Calculated properties

We ran MS-PBEl on AgMnO2 (C2/m, no. 12) (remark: not the ground state) and found that its magnetic moment is 4.0 μB per formula unit.